DFT results

RbNaFe2Cl6 (C2/c)
functional: r²SCAN+U+rVV10
enthalpy of formation: -1.57 eV atom⁻¹

KTaF6 (P4_2/mcm)
functional: r2SCAN meta-GGA
electron effective mass mn* (density of states): 38 m0
effective density of states for electrons at T = 300 K: 5.8e+21 cm⁻³
energy separation between the two lowest conduction bands: 0.00 eV
mh: 13 m0
hole density-of-states effective mass: 12 m0
effective density of states in the valence band at 300 K: 9.8e+20 cm⁻³

CsNO2 (P3_121), cesium-site cadmium, in equilibrium with the phases into which the crystal would decompose
functional: r²SCAN with HSE06 band edges
remark: further charges may be stable
formation energy E_f of the defect with charge +1 for a Fermi level at the top of the valence band: 1.36 eV

BaAg2GeSe4 (I222)
functional: r²SCAN and r²SCAN+rVV10
high-frequency relative permittivity: 7.12
ionic permittivity: 5.04
n: 2.67
linear birefringence: 0.258
R (below Eg): 0.207
electronic part of the polarisability (αel): 33.8 Å³ per formula unit

Ga4SnTe7 (Pmn2_1)
functional: r²SCAN+rVV10
atomic volume: 33.2 A^3/atom

LiSrVF6 (P-31c)
functional: r²SCAN+U
E_hull: 10 meV/atom
density: 3.52 g/cm³

Mo3Ga2 (P4/mbm), on the lattice of Mo3Al2
functional: r2SCAN meta-GGA
R(589 nm): 46.18 %
refractive index n (λ = 589 nm): 3.506
extinction coefficient k at 589 nm: 2.398
refractive index n (λ = 193 nm): 1.431
extinction coefficient k at 193 nm: 1.783

Ag4MnCl7 (P1)
functional: r²SCAN+U
average atomic basin volume of silver from Bader analysis: 19.0 Å³
average atomic basin volume of manganese from Bader analysis: 11.3 Å³
average atomic basin volume of chlorine from Bader analysis: 25.6 Å³

Na3AlAs2 (Ibam)
functional: r2SCAN meta-GGA
E_hull: 0.0 meV/atom
cohesion energy: 2.76 eV atom⁻¹
density: 2.82 g/cm³
measured: density 2.8 g/cm³ (orthorhombic, calculated from lattice parameters, X-ray)

VxNb1−xPt2 (x = 0.25) (Immm), chemically disordered alloy
functional: r2SCAN meta-GGA
alloy mixing energy E_mix: 6.7 meV/atom
solid-solution interaction parameter W: 0.107 eV per shared site
density: 16.87 g/cm³
relative excess volume V^E/V_Vegard: 0.1 %

AgCuS (Pnma), conduction electrons
functional: HSE06 + spin-orbit coupling
Seebeck coefficient (1e+18 cm⁻³ doping, 300 K): -440 μV K⁻¹
Seebeck coefficient (1e+19 cm⁻³ doping, 300 K): -247 μV K⁻¹
Seebeck coefficient (1e+20 cm⁻³ doping, 300 K): -96 μV K⁻¹
Seebeck coefficient (1e+21 cm⁻³ doping, 300 K): -66 μV K⁻¹

NpH3CPO5 (P-1)
functional: r²SCAN+rVV10
elastic stiffness constant C11: 12.1 GPa
elastic stiffness constant C12: 9.6 GPa
elastic stiffness constant C13: 6.9 GPa
elastic stiffness constant C22: 152 GPa
elastic stiffness constant C23: 37.3 GPa
elastic stiffness constant C33: 148 GPa

Y2Rh4Zn2B (I4/mmm)
functional: r2SCAN meta-GGA
Y 4d electron count per atom (filled states): 2.1
occupied Y 4d band center relative to the Fermi level: -3.18 eV
Rh 4d electron count per atom (filled states): 8.4
occupied Rh 4d band center relative to the Fermi level: -2.84 eV
Zn 3d electron count per atom (filled states): 9.9
occupied Zn 3d band center relative to the Fermi level: -7.70 eV

Ba2ScBiPb2O9 (Cmmm)
functional: DFT (PBEsol)
atomic volume: 14.8 A^3/atom

BaSrHfS4 (Cmmm)
functional: DFT (PBEsol)
enthalpy of formation: -1.93 eV atom⁻¹

Tl2PdHgBr6 (C2/m), on the lattice of Tl2PdHgCl6
functional: DFT (PBEsol)
remark: doubtful
total (electronic + ionic) dielectric constant: 14.4